Simulation summary

Calculations on tetragonal CdGaAlSe₄ [I4̄] with SevenNet-0 (machine-learned potential) yield a unit cell volume (14 atoms) of 376.7 Å³.
With PET-OMat-S (machine-learned potential), we obtain for tetragonal ordered W₀.₈₇₅Mo₀.₁₂₅ [P4̄m2] a volume of the unit cell (8 atoms) of 131.0 Å³.
With DFT (r2SCAN), we obtain for tetragonal SrLa₂Pd₂ [P4/mbm] a volume of the unit cell of 283.6 Å³, a number of formula units Z of 2 and a volume per atom of 28.36 Å³.
With PET-OMat-S (machine-learned potential), we obtain for ScAuGa [P63/mmc] a unit-cell volume of 111.0 Å³ and a number of atoms in the cell of 6.
Calculations on orthorhombic TiVWSi₆ [Fmm2] with DFT (r2SCAN) yield a unit cell volume (Z = 4) of 480.0 Å³.
With r2SCAN+rVV10, we obtain for Na3CuTe2 [I4132] a cell volume V (Z = 8) of 1416 Å³.
With r2SCAN50+SOC, we obtain for monoclinic HgZn₃SSe₃ [Cm] a conventional cell volume of 369.4 Å³ and a number of formula units Z of 2.
Calculations on orthorhombic AgCu₄CoSn₂ [Pmm2] with SevenNet-l3i5 (machine-learned potential) yield a volume of the unit cell (Z = 1) of 119.4 Å³.
With DFT-PBEsol, we obtain for monoclinic Tl₂SrPbI₆ [C2/m] a volume of the conventional unit cell (20 atoms) of 809.1 Å³.
With DFT (r2SCAN), we obtain for tetragonal LaCuSi₃ [I4mm] a conventional cell volume of 177.8 Å³ and a number of formula units Z of 2.
With DFT-PBEsol, we obtain for Ta9Ir [C2/m] a cell volume V of 343.5 Å³, a number of formula units Z of 2 and a volume per atom of 17.17 Å³.
With hybrid DFT (HSE06), we obtain for Ru3Si [P4/mmm] a unit cell volume (Z = 1) of 51.06 Å³.
Calculations on tetragonal ZnI₂ [P4₂/nmc] with SevenNet-0+D3(BJ) (machine-learned potential) yield a cell volume of 213.3 Å³, a number of formula units Z of 2 and a volume per atom of 35.54 Å³.
With DFT (LDA), we obtain for trigonal MgCdZnSe₃ [P3m1] a cell volume (Z = 2) of 300.2 Å³ and a volume per atom of 25.01 Å³.
Calculations on Hf2N2O [I4/mmm] with hybrid DFT (HSE06) yield a volume of the conventional unit cell of 170.7 Å³ and a number of atoms in the cell of 10.
Calculations on Ca6O4SeS [P-3m1] with PBE+D3(BJ) yield a cell volume V of 203.0 Å³ and a number of formula units Z of 1.
With PET-MAD-S 1.6 (machine-learned potential), we obtain for trigonal ScGa₅N₆ [P3m1] a volume of the conventional unit cell of 142.4 Å³ and a number of atoms in the cell of 12.
Calculations on cubic PbZrO3 [Pm-3m] with DFT-PBE yield a volume of the unit cell (5 atoms) of 74.16 Å³.
With PET-OMat-S (machine-learned potential), we obtain for orthorhombic Hf₂ZrC₃ [Cmcm] a unit cell volume of 304.9 Å³, a number of formula units Z of 4 and a volume per atom of 12.71 Å³.
Calculations on LuHI2 [P63/mmc] with r2SCAN+D3(BJ) yield a cell volume V (Z = 2) of 203.8 Å³.
Calculations on tetragonal EuMgBi₂ [I4/mmm] with hybrid DFT (HSE06) yield a unit cell volume (16 atoms) of 498.2 Å³ and a volume per atom of 31.14 Å³.
Calculations on FeSe2 [Pa-3] with MACE-MPA-0 (machine-learned potential) yield a unit cell volume (12 atoms) of 191.1 Å³.
With DFT (r2SCAN), we obtain for cubic GdCu₄In [F4̄3m] a cell volume of 373.7 Å³ and a number of atoms in the cell of 24.
With DFT (r2SCAN), we obtain for orthorhombic YScPdAg [Amm2] a unit cell volume (8 atoms) of 172.1 Å³ and a volume per atom of 21.51 Å³.